First-principles data

PBEsol predicts that Fe<sub>2</sub>VSi [#225] (remark: other calculations of this phase find no net moment) has a total magnetic moment per formula unit of 0.78 μB.
r²SCAN gives CuPSe<sub>3</sub> [#162] (remark: the magnetic order is undecided) a total magnetic moment per formula unit of 0.00 μB.
r²SCAN predicts that Cu<sub>6</sub>GeSi<sub>2</sub>S<sub>9</sub> [#1] has a total magnetic moment per formula unit of 0.00 μB.
LDA gives VScCl<sub>6</sub> [#162] (remark: another spin order may be lower) a total magnetic moment per formula unit of 2.0 μB.
r2SCAN+U gives BeCuO<sub>2</sub> [#33] a total magnetic moment per formula unit of 1.0 μB.
r2SCAN+rVV10 gives AuCuGeSe<sub>3</sub> [#9] a total magnetic moment per formula unit of 0.00 μB.
r²SCAN gives monoclinic sodium hexafluoroscandate a total magnetic moment per formula unit of 0.00 μB.
PBE gives InCo<sub>2</sub>Lu<sub>2</sub> [#127] (remark: another spin order may be lower) a total magnetic moment per formula unit of 0.86 μB.
r²SCAN predicts that Os<sub>3</sub>ZrSc<sub>2</sub>Si<sub>3</sub> [#38] has a total magnetic moment per formula unit of 0.03 μB.
r2SCAN+rVV10 gives In<sub>2</sub>SiS<sub>5</sub> [#36] a total magnetic moment per formula unit of 0.00 μB.
HSE06 predicts that FeOCl [#13] has a total magnetic moment per formula unit of 0.00 μB.
r²SCAN predicts that Mn<sub>2</sub>Tl<sub>2</sub>KF<sub>7</sub> [#139] has a total magnetic moment per formula unit of 0.00 μB.
r2SCAN+rVV10 predicts that mackinawite (FeS) has a total magnetic moment per formula unit of 0.00 μB.
r²SCAN predicts that CaSbO2Cl [Pbcm] has a total magnetic moment per formula unit of 0.00 μB.
r²SCAN gives RuFe<sub>2</sub>V [#216] a total magnetic moment per formula unit of 4.9 μB.
r2SCAN+rVV10 gives Al<sub>2</sub>BaSb<sub>2</sub>O<sub>7</sub> [#155] a total magnetic moment per formula unit of 0.00 μB.
PBEsol gives VMoSe<sub>4</sub> [#187] a total magnetic moment per formula unit of 0.84 μB.
SCAN predicts that BaMn2P2 [I4/mmm] (remark: in its own antiferromagnetic order) has a total magnetic moment per formula unit of 0.00 μB.
PBE predicts that Fe<sub>2</sub>BiTiO<sub>6</sub> [#146] has a total magnetic moment per formula unit of 0.10 μB.
PBEsol predicts that TiMo [P4/mmm] has a total magnetic moment per formula unit of 0.00 μB.
r2SCANh gives KNiO2 [C2/m] (remark: the magnetic order is undecided) a total magnetic moment per formula unit of 0.00 μB.
PBEsol gives Ru<sub>3</sub>CaB<sub>2</sub> [#191] a total magnetic moment per formula unit of 0.00 μB.
r2SCAN+rVV10 gives Hf<sub>2</sub>Si<sub>3</sub>Bi<sub>2</sub> [#2] a total magnetic moment per formula unit of 0.00 μB.
AM05 gives Cu<sub>3</sub>NiCo [#8] (remark: another spin order may be lower) a total magnetic moment per formula unit of 1.65 μB.